[r2SCAN+D3(BJ)-ATM] Mg2CdZnS4 in P-42m: static permittivity = 7.4
[r²SCAN] LiVO2(IO3)2 in P21/c: electron density of states mass = 5.9 m_e, effective density of conduction states at 300 K = 3.6e+20 per cm³, distance to the next conduction band = 0.00 eV, hole mass = 6.7 m_e, hole density of states mass = 6.8 m_e, effective density of valence states at 300 K = 4.5e+20 per cm³
[r²SCAN] MgPd4Cu3 in P4/mmm: mean Bader charge (Mg) = 1.60 e, mean Bader charge (Pd) = -0.54 e, mean Bader charge (Cu) = 0.18 e
[r2SCAN with spin–orbit coupling] FeRhAl2 in P4/mmm: orbital moments (spins along c, Rh) = 0.002 μB, orbital moments (spins along a, Rh) = 0.012 μB
[r²SCAN] Li2GeMoN4 in I-4: distance to the next valence band = 0.04 eV
[HSE06] wurtzite GaN, F-Fe pair (F_{i}–Fe_{Ga}) (remark: Fe_Ga–F_i can rearrange into a lower defect; F_i can rearrange into a lower defect): binding energy (positive if they attract) (Fe_Ga(0) + F_i(0) → Fe_Ga–F_i(0)) = 0.47 eV, binding energy (positive if they attract) (Fe_Ga(0) + F_i(-1) → Fe_Ga–F_i(-1)) = 0.21 eV
[G₀W₀@r2SCAN, with spin-orbit coupling where it matters, at 300 K] cubic perovskite LaGaO3: density-of-states mass of the holes by G0W0 = 2.48 mₑ
[r²SCAN] W2Mo6Cr in P-3m1: volume = 15.3 Å³ per atom
[r2SCAN+rVV10] GeSe2 in Ibam: volume = 29.0 Å³ per atom
[r²SCAN] B2 CoGa in Pm-3m: rms displacement along one axis at 0 K (Co) = 0.040 Å, rms displacement along one axis at 0 K (Ga) = 0.038 Å
[r2SCAN with HSE06 band edges] SrSnV2O8 in C2/c, Li atom occupying a Sr lattice site (remark: further charges may be stable): transition level above valence band (0/-1) = 1.23 eV, transition level below conduction band (0/-1) = 3.63 eV
[r2SCAN with HSE06 band edges] Sr2YAg5S6 in C2/m, Cd atom occupying an Ag lattice site, 4i, frac. coords. 0.35 0 0.04, growth conditions minimizing the defect's E_form: formation energy with Fermi level at valence band top (charge +1) = -0.38 eV, formation energy with Fermi level at valence band top (charge -1) = 3.70 eV
[SevenNet-0 (machine-learned potential)] ordered Ge0.5Si5.5C in R3m, uniaxially strained by -2.4% along [0001]: energy relative to the unstrained cell = 4.070 meV/atom, uniaxial stress, positive in tension = -3.191 GPa
[r²SCAN] YCo4B4 in P42/nmc: log moment slope with log volume = 2.50, hydrostatic bulk modulus = 233 GPa
[r²SCAN] BaSrBiAlO6 in I-4: energy of formation = -2.45 eV per atom
[r²SCAN] SrCuAs in P63/mmc: thermal expansion at 300 K (a) = 13.5 ppm/K, thermal expansion at 300 K (b) = 13.5 ppm/K, thermal expansion at 300 K (c) = 16.6 ppm/K
[strained cells' levels (r2SCAN, without spin-orbit coupling)] GeI2 in P63/mmc, temperature: 600, bands: hse06, carriers: electrons, doping: 19: electrons' deformation potential = 2.7 eV
[a learned potential, harmonic, on a structure that the potential relaxed and DFT didn't] Ag4Mn3O8 in R32: lowest optical phonon at Γ (negative if imaginary) by a learned potential = -16 cm⁻¹, highest phonon at Γ without the LO shift by a learned potential = 651 cm⁻¹, lowest phonon among the waves that double the cell (negative if imaginary) by a learned potential = -16 cm⁻¹, most imaginary phonon (negative, or 0 if there is none) by a learned potential = -16 cm⁻¹, top of the phonon spectrum by a learned potential = 665 cm⁻¹
[r2SCAN+rVV10] Sc5Sb4Te in Immm: mean interband ε2 from 800 to 2500 nm = 9.6
[HSE06 with spin–orbit coupling] Hg3BeS4 in I-42m, holes: Seebeck coefficient at 600 K (doping 1e+18 per cm³) = 676 μV/K, Seebeck coefficient at 600 K (doping 1e+19 per cm³) = 479 μV/K, Seebeck coefficient at 600 K (doping 1e+20 per cm³) = 289 μV/K, Seebeck coefficient at 600 K (doping 1e+21 per cm³) = 135 μV/K
[r²SCAN] K2NiIO6 in C2/m: electron density of states mass = 9.2 m_e, effective density of conduction states at 300 K = 7e+20 per cm³, distance to the next conduction band of its spin = 0.81 eV, hole density of states mass = 22 m_e, effective density of valence states at 300 K = 2.7e+21 per cm³, distance to the next valence band of its spin = 0.42 eV
[r²SCAN] ZrTi3Sb2P2 in P3m1: volume = 18.8 Å³ per atom
[r²SCAN] FeRuCuAl3 in I4/mmm: density of states within about 0.4 eV of the Fermi level = 0.587 states/eV per atom, highest zone-centre vibration of the computed cell = 390.1 cm⁻¹, energy of mixing from Fe2CuAl3 and Ru2CuAl3 in the P4/mmm structure = 16.09 meV/atom
[r2SCAN+rVV10] K2PbSnBr6 in R3: band centre from the valence band top (filled shells, Sn 5s) = -5.32 eV, electrons per atom (filled shells, Sn 5p) = 1.5, electrons per atom (filled shells, Br 4p) = 5.5, band centre from the valence band top (filled shells, Br 4p) = -2.52 eV